r2SCAN meta-GGA run on Pd6Au5Ge (Immm) finished: net magnetic moment = 0.00 μB per formula unit
r2SCAN meta-GGA run on α-thorium dicarbide (C2/c) finished: net magnetic moment = 0.00 μB per formula unit
r²SCAN+rVV10 run on Bi2Ge2S5 (P-3m1) finished: net magnetic moment = 0.00 μB per formula unit
r²SCAN+U run on zincblende cobalt monoxide finished: net magnetic moment = 0.00 μB per formula unit
HSE06 hybrid DFT run on PtSO4 (C2/c) finished: net magnetic moment = 0.00 μB per formula unit
GGA-PBEsol run on Cu3Zr5Te12 (P-3m1) finished: net magnetic moment = 0.00 μB per formula unit
r²SCAN+rVV10 run on Zn4In3Ga3As6Te4 (Pc) finished: net magnetic moment = 0.00 μB per formula unit
r2SCAN meta-GGA run on EuSeO3 (R3c) finished: net magnetic moment = 7.0 μB per formula unit
GGA-PBEsol run on Ru2Co5Ni (I4/mmm) (remark: another spin order may be lower) finished: net magnetic moment = 5.89 μB per formula unit
r²SCAN+rVV10 run on CrO (chromium monoxide) (P42/mmc) (remark: not the ground state) finished: net magnetic moment = 3.40 μB per formula unit
PBE0 run on RbSc2NbO6 (R-3) finished: net magnetic moment = 0.00 μB per formula unit
BEEF-vdW run on Pd14AgSb (P4/mmm) finished: net magnetic moment = 0.00 μB per formula unit
r2SCAN meta-GGA run on Ba3InN (C2/m) finished: net magnetic moment = 0.00 μB per formula unit
r²SCAN+U run on Bi5Fe2O12 (C2/m) (remark: the magnetic order is undecided) finished: net magnetic moment = 9.00 μB per formula unit
r²SCAN+rVV10 run on LuI2Br (P-1) finished: net magnetic moment = 0.00 μB per formula unit
r2SCAN meta-GGA run on HfNbIr3Zn (P4/nmm) finished: net magnetic moment = 0.00 μB per formula unit
rVV10 run on Pt2RhCo4Ni (P4/mmm) (remark: another spin order may be lower) finished: net magnetic moment = 9.50 μB per formula unit
r²SCAN+U+rVV10 run on K3CdCr2Cl9 (P-3m1) finished: net magnetic moment = 8.00 μB per formula unit
r2SCAN meta-GGA run on MnPd7 (P-6m2) finished: net magnetic moment = 6.45 μB per formula unit
r2SCAN meta-GGA run on Sr8Ga2Sn (C2/m) finished: net magnetic moment = 1.97 μB per formula unit
vdW-DF2 run on Cr2Ga2SeS5 (Cm) (remark: another spin order may be lower) finished: net magnetic moment = 6.0 μB per formula unit
r2SCAN meta-GGA run on HfNb2Mo (F-43m) finished: net magnetic moment = 0.00 μB per formula unit
HSE06 hybrid DFT run on TiHg (P4/mmm) (remark: doubtful; other calculations of this phase find no net moment) finished: net magnetic moment = 1.17 μB per formula unit
r2SCAN meta-GGA run on MnIr4Ge (P-3m1) finished: net magnetic moment = 0.00 μB per formula unit
r²SCAN+D3(BJ) run on CuAgBr2Cl2 (C2) (remark: not the ground state) finished: net magnetic moment = 1.36 μB per formula unit
r2SCAN meta-GGA run on LiInGeO4 (Imma) finished: net magnetic moment = 0.00 μB per formula unit
r2SCAN meta-GGA run on CsAgCoF5 (C2/c) finished: net magnetic moment = 0.00 μB per formula unit
r2SCAN meta-GGA run on Zr3TaN4 (P-6m2) finished: net magnetic moment = 0.00 μB per formula unit
r²SCAN+rVV10 run on ScNbSe4 (P1) (remark: the magnetic order is undecided) finished: net magnetic moment = 0.31 μB per formula unit
HSEsol run on ZrRuCoGe (F-43m) (remark: another spin order may be lower) finished: net magnetic moment = 1.0 μB per formula unit
r2SCAN meta-GGA run on V3B4 (P-4m2) finished: net magnetic moment = 0.00 μB per formula unit
r²SCAN+U run on LiNiTiO4 (C2/c) finished: net magnetic moment = 0.00 μB per formula unit